First-principles data

Formula & Theory & Remark & Result \\
\hline
NaCl(110) [Fm$\bar{3}$m]/Ga$_{2}$O$_{3}$(100) [C2/m] interface & r²SCAN+rVV10 & - & work of separation 0.513 J/m²; minimum interfacial distance 2.48 angstrom; interfacial dipole shift -0.713 eV \\
GaN(110) [F$\bar{4}$3m]/Sr$_{2}$Ta$_{2}$O$_{7}$(010) [Cmcm] interface & r²SCAN+rVV10 & - & work of separation 0.812 J/m²; minimum interfacial distance 2.00 angstrom; interfacial dipole shift 0.631 eV \\
Fm-3m TaC(100) on Pnma SnS(100) & r²SCAN+rVV10 & this method failed a lab check: work of separation & work of separation 0.73 J/m² \\
ZrS(001) [P4/nmm]/HfRu(100) [Pm$\bar{3}$m] interface & r²SCAN+rVV10 & - & work of separation 2.41 J/m²; minimum interfacial distance 2.32 angstrom; ΔΦ (ZrS relative to HfRu) -0.53 eV \\
Mo(110)–ZnO(10$\bar{1}$0) interface & r²SCAN+rVV10 & this method failed a lab check: a work of adhesion's change between two substrates & work of separation 2.30 J/m²; work of adhesion W$_{ad}$ (at most 2γ_metal) 2.30 J/m²; contact angle θ 109 ° \\
HfW$_{2}$(100) [Fd$\bar{3}$m]/Li(100) [Im$\bar{3}$m] interface & r²SCAN+rVV10 & - & work of separation 2.44 J/m²; minimum interfacial distance 2.62 angstrom; ΔΦ (HfW$_{2}$ relative to Li) 1.08 eV \\
HoAs(100) [Fm$\bar{3}$m]/Ta$_{2}$GaC(0001) [P6$_{3}$/mmc] interface & r²SCAN+rVV10 & - & work of separation 2.66 J/m²; minimum interfacial distance 2.64 angstrom; ΔΦ (HoAs relative to Ta$_{2}$GaC) -1.05 eV \\
LaRh$_{2}$(111) [Fd$\bar{3}$m]/Li$_{2}$S(111) [Fm$\bar{3}$m] interface & r²SCAN+rVV10 & this method failed a lab check: work of separation & work of separation 1.22 J/m² \\
P42/mnm IrO2(110) on Fm-3m CaTe(100) & r²SCAN+rVV10 & this method failed a lab check: work of separation & work of separation 1.31 J/m² \\
TiPtGe(100) [F$\bar{4}$3m]/ZnGa$_{2}$Te$_{4}$(001) [I$\bar{4}$] interface, lattice match 2 & r²SCAN+rVV10 & - & work of separation 1.99 J/m²; minimum interfacial distance 2.58 angstrom; interfacial dipole shift 0.131 eV \\
BeO(11$\bar{2}$0) [P6$_{3}$mc]/BaTiF$_{6}$(11$\bar{2}$0) [R$\bar{3}$m] interface & r²SCAN+rVV10 & - & work of separation 0.43 J/m²; minimum interfacial distance 1.65 angstrom; interfacial dipole shift 0.71 eV \\
Ga(111) [Cmce]/TiSe$_{2}$(0001) [P$\bar{3}$m1] interface & r²SCAN+rVV10 & - & work of separation 0.83 J/m²; minimum interfacial distance 2.45 angstrom; ΔΦ (Ga relative to TiSe$_{2}$) -1.13 eV \\
MgAl$_{2}$O$_{4}$(111) [Fd$\bar{3}$m]/GaN(11$\bar{2}$0) [P6$_{3}$mc] interface & r²SCAN+rVV10 & - & work of separation 1.96 J/m²; minimum interfacial distance 1.79 angstrom; interfacial dipole shift -1.84 eV \\
Fm-3m Cu(100) on C2/m Sb2AsS2(20-1) & r²SCAN+rVV10 & this method failed a lab check: work of separation & work of separation 1.17 J/m² \\
CuTe(001) [Pmmn]/TiO$_{2}$(110) [P4$_{2}$/mnm] interface & r²SCAN+rVV10 & this method failed a lab check: work of separation & work of separation 0.310 J/m² \\
LaZn(110) [Pm$\bar{3}$m]/FeGa$_{3}$(101) [P4$_{2}$/mnm] interface & r²SCAN+rVV10 & this method failed a lab check: work of separation & work of separation 2.69 J/m² \\
CuZn(110)–ZrC(001) interface & r²SCAN+rVV10 & - & work of separation 2.27 J/m²; work of adhesion W$_{ad}$ (at most 2γ_metal) 2.27 J/m²; contact angle θ 66.1 °; interfacial distance 2.32 angstrom \\
P-4m2 AlInP2(001) [zincblende (100)] on Fm-3m LiF(100) & r²SCAN+rVV10 & - & work of separation 0.397 J/m²; minimum interfacial distance 2.39 angstrom; interfacial dipole shift 1.11 eV \\
KMgF$_{3}$(100) [Pm$\bar{3}$m]/NdOBr(001) [P4/nmm] interface & r²SCAN+rVV10 & - & work of separation 0.363 J/m²; minimum interfacial distance 2.84 angstrom; interfacial dipole shift 0.713 eV \\
Au(001) on Ta3N5(110) (pseudobrookite structure) & r²SCAN+rVV10 & this method failed its lab check & work of separation 1.20 J/m²; work of adhesion W$_{ad}$ (at most 2γ_metal) 1.20 J/m²; contact angle θ 98 ° \\
LaSe(100) [Fm$\bar{3}$m]/SnSb$_{2}$Te$_{4}$(0001) [R$\bar{3}$m] interface & r²SCAN+rVV10 & this method failed a lab check: work of separation & work of separation 0.77 J/m² \\
P-6m2 WN(10-10) on Fd-3m Ge(111), fit 3 & r²SCAN+rVV10 & this method failed a lab check: work of separation & work of separation 1.49 J/m² \\
Re(0001) [P6$_{3}$/mmc]/Hf$_{2}$S(0001) [P6$_{3}$/mmc] interface & r²SCAN+rVV10 & - & work of separation 4.95 J/m²; minimum interfacial distance 2.58 angstrom; ΔΦ (Re relative to Hf$_{2}$S) 0.47 eV \\
GaN(10$\bar{1}$0) [P6$_{3}$mc]/FeP$_{2}$(010) [Pnnm] interface & r²SCAN+rVV10 & - & work of separation 1.36 J/m²; minimum interfacial distance 1.76 angstrom; interfacial dipole shift -1.19 eV \\
YbHg(110) [Pm$\bar{3}$m]/TiRu(110) [Pm$\bar{3}$m] interface & r²SCAN+rVV10 & - & work of separation 2.69 J/m²; minimum interfacial distance 2.71 angstrom; ΔΦ (YbHg relative to TiRu) -1.33 eV \\
I-4 BAsO4(100) on I4/mmm Ca4P2O(001) & r²SCAN+rVV10 & - & work of separation 0.411 J/m²; minimum interfacial distance 2.39 angstrom; interfacial dipole shift 1.17 eV \\
BaTe(100) [Fm$\bar{3}$m]/Ba$_{4}$As$_{2}$O(001) [I4/mmm] interface & r²SCAN+rVV10 & - & work of separation 0.781 J/m²; minimum interfacial distance 3.32 angstrom; interfacial dipole shift 0.669 eV \\
ZrC(100) [Fm$\bar{3}$m]/Mo(100) [Im$\bar{3}$m] interface & r²SCAN+rVV10 & - & work of separation 3.29 J/m²; minimum interfacial distance 2.18 angstrom; ΔΦ (ZrC relative to Mo) 0.0960 eV \\
Pt$_{2}$Ge$_{3}$(100) [Pnma]/NbRu(110) [P4/mmm] interface & r²SCAN+rVV10 & - & work of separation 3.67 J/m²; minimum interfacial distance 2.37 angstrom; ΔΦ (Pt$_{2}$Ge$_{3}$ relative to NbRu) 0.154 eV \\
Ca$_{2}$GeO$_{4}$(100) [Pnma]/Bi$_{2}$O$_{2}$Se(112) [I4/mmm] interface & r²SCAN+rVV10 & - & work of separation 1.26 J/m²; minimum interfacial distance 2.29 angstrom; interfacial dipole shift -1.60 eV \\
Rh(111)–KCl(001) interface & r²SCAN+rVV10 & this method failed a lab check: a work of adhesion's change between two substrates & work of separation 0.520 J/m²; work of adhesion W$_{ad}$ (at most 2γ_metal) 0.524 J/m²; contact angle θ 143 ° \\
P63/mmc Ti(0001) on I41/amd TaBO4(110) & r²SCAN+rVV10 & this method failed a lab check: work of separation & work of separation 3.34 J/m² \\